DFT results

Bi4Se5S (C2/m), holes by r2SCAN+SOC (remark: The undoped crystal's own electrons and holes change the coefficient by 10 μV/K or more up to 10²⁰ per cm³ at 300 K, up to 10²¹ at 600 K and up to 10²¹ at 900 K, and the second set's often at heavier doping and lower temperature too. Those values, of which some even have their sign reversed, hang on the overlap, and on giving electrons and holes the same relaxation time. r2SCAN can close a real gap. HSE06 gives these bands a gap of 0.07 eV) → thermoelectric power at 900 K and a carrier density of 1e+18 cm⁻³ -74 uV/K, thermoelectric power at 900 K and a carrier density of 1e+19 cm⁻³ -72 uV/K, thermoelectric power at 900 K and a carrier density of 1e+20 cm⁻³ -50 uV/K, thermoelectric power at 900 K and a carrier density of 1e+21 cm⁻³ 97 uV/K